Computed values

1. triclinic TaIn3O7 (space group #2): HSE06 total spin moment per formula unit 0.00 μB